Simulation summary

Formula & Symmetry & Case & Theory & Remark & Result & measured \\
\hline
TbAs(100)/KHoS$_{2}$(10-14) stack & - & - & r2SCAN+rVV10 with HSE06 band edges & this method failed a lab check: a barrier's change between two metals on one substrate; 4f levels left out & barrier height Φ$_{Bn}$ 0.84 eV; barrier height Φ$_{Bp}$ 2.34 eV & - \\
Cs$_{2}$Tl$_{2}$SnBr$_{6}$ (cesium thallium tin bromide) & C2/m & - & r2SCAN+rVV10 & - & effective hole mass 4° away from the [101] direction 0.78 mₑ; b-axis hole effective mass 3.5 mₑ; effective hole mass 9° away from the [10−1] direction 13 mₑ & - \\
La$_{4}$As$_{2}$P & Cmcm & - & r2SCAN+rVV10 & - & net spin moment 0.0 Bohr magnetons per atom & - \\
scheelite-type YVO$_{4}$ & I4$_{1}$/a & hole carriers & r2SCAN + spin-orbit coupling & - & absolute Seebeck coefficient S(T = 600 K) at doping level N = 1e+18 cm⁻³ 814 μV K⁻¹; absolute Seebeck coefficient S(T = 600 K) at doping level N = 1e+19 cm⁻³ 616 μV K⁻¹; absolute Seebeck coefficient S(T = 600 K) at doping level N = 1e+20 cm⁻³ 418 μV K⁻¹; absolute Seebeck coefficient S(T = 600 K) at doping level N = 1e+21 cm⁻³ 226 μV K⁻¹ & - \\
NiMnSb(110)/GaSb(110) stack & - & - & r2SCAN+rVV10 with HSE06 band edges & this method failed a lab check: a barrier's change between two metals on one substrate & barrier height Φ$_{Bn}$ 0.42 eV; barrier height Φ$_{Bp}$ 0.20 eV & - \\
KCu$_{2}$(SO$_{4}$)$_{2}$(OH)·H$_{2}$O & Cm & - & r2SCAN & - & calculated bandgap energy 1.5 eV & - \\
SrMg$_{2}$Ga$_{2}$N$_{4}$ (strontium magnesium gallium nitride) & C2/m & - & r2SCAN & - & theoretical density 4.74 g/cc; energy relative to the most stable decomposition products -31 meV/atom; energy of cohesion 4.17 eV/atom & SrMg2Ga2N4 (tetragonal, I4/m): density = 4.77 g/cm³ (173 K, calculated from X-ray cell) \\
La$_{3}$Cu$_{4}$Sb$_{4}$O$_{2}$ & I4/mmm & - & r2SCAN & - & mean La Bader volume 21.4 Å^3; mean Cu Bader volume 15.5 Å^3; mean Sb Bader volume 29.4 Å^3; mean O Bader volume 13.9 Å^3 & - \\